Computed values

According to GFN1-xTB (tight binding), GaAl$_{2}$P$_{3}$ in P31m, trigonal has a volume of the unit cell (12 atoms) of 261.0 Å³ and a volume per atom of 21.75 Å³.
According to MACE-MPA-0 (machine-learned potential), YZnSbO in P4/nmm, tetragonal has a cell volume (Z = 2) of 162.0 Å³.
According to r2SCAN+U+rVV10, CuAl$_{2}$Si$_{4}$O$_{12}$ in P-1, triclinic has a unit cell volume of 210.0 Å³ and a number of atoms in the cell of 19.
At the MACE-MPA-0 (machine-learned potential) level, LiMgPdPb in F-43m shows a volume of the conventional unit cell of 293.5 Å³ and a number of formula units Z of 4.
At the r2SCAN+rVV10 level, TlRuI$_{3}$ in Pnma, orthorhombic shows a unit cell volume (20 atoms) of 623.6 Å³.
At the PBEsol level, GeSi$_{2}$ in I4/mmm, tetragonal shows a volume of the conventional unit cell of 95.26 Å³ and a number of formula units Z of 2.
According to r2SCAN+rVV10, Zr$_{4}$In$_{2}$BN in P-3m1, trigonal has a unit cell volume of 148.0 Å³ and a number of formula units Z of 1.
At the PBEsol level, MgCd2HgO4 in R3m shows a unit-cell volume (hexagonal axes) of 370.3 Å³ and a number of atoms in the cell of 24.
According to r2SCAN+rVV10, K$_{2}$SrCuCl$_{5}$ in Cmc2$_{1}$, orthorhombic has a unit cell volume (Z = 4) of 949.7 Å³.
According to PBEsol, Fe$_{5}$Ga in Cmmm, orthorhombic has a volume of the unit cell of 135.6 Å³ and a number of formula units Z of 2.
According to GFN1-xTB (tight binding), CSi$_{3}$ in P3m1, trigonal has a unit cell volume of 65.14 Å³ and a number of atoms in the cell of 4.
According to r2SCAN+rVV10, orthorhombic TiNiSi has a cell volume V of 154.4 Å³, a number of formula units Z of 4 and a volume per atom of 12.87 Å³.
At the r2SCAN level, ZrCu2Be2 in I4/mmm shows a cell volume V (10 atoms) of 125.0 Å³ and a volume per atom of 12.50 Å³.
At the PBE+D3 level, Na$_{2}$SiO$_{3}$ (disodium metasilicate) in Cmc2$_{1}$, orthorhombic shows a volume of the conventional unit cell (Z = 4) of 310.5 Å³.
At the r2SCAN level, CaSi$_{2}$B$_{2}$O$_{8}$ in P-1, triclinic shows a cell volume of 216.6 Å³ and a number of formula units Z of 2.
According to PET-OMat-S (machine-learned potential), RbKTe$_{5}$ in Cm, monoclinic has a unit-cell volume of 563.4 Å³, a number of formula units Z of 2 and a volume per atom of 40.24 Å³.
According to r2SCAN, Sc$_{2}$MnCuSi$_{4}$ in Amm2, orthorhombic has a unit cell volume of 230.5 Å³ and a number of formula units Z of 2.
According to r2SCAN, Sr3Ga2P4 in Pnnm has a unit-cell volume of 452.5 Å³, a number of atoms in the cell of 18 and a volume per atom of 25.14 Å³.
At the r2SCAN level, CrNiAs$_{2}$ in P-3m1, trigonal shows a unit-cell volume of 61.44 Å³ and a number of atoms in the cell of 4.
At the r2SCAN level, Ni$_{2}$AuCuSn$_{4}$ in P-3m1, trigonal shows a volume of the conventional unit cell (Z = 1) of 148.8 Å³.
According to r2SCAN, NbWV$_{4}$ in F-43m, cubic has a volume of the unit cell of 349.4 Å³ and a number of formula units Z of 4.
At the MACE-MPA-0 (machine-learned potential) level, TaWCN in Pmm2, orthorhombic shows a unit-cell volume of 84.96 Å³ and a number of atoms in the cell of 8.
At the HSE06+D3 level, CsIO$_{3}$ (caesium iodate) in R3m, rhombohedral shows a unit cell volume (hexagonal axes, Z = 3) of 295.4 Å³ and a volume per atom of 19.69 Å³.
At the HISS level, La$_{2}$TaN$_{3}$O in Immm, orthorhombic shows a volume of the conventional unit cell (14 atoms) of 204.8 Å³.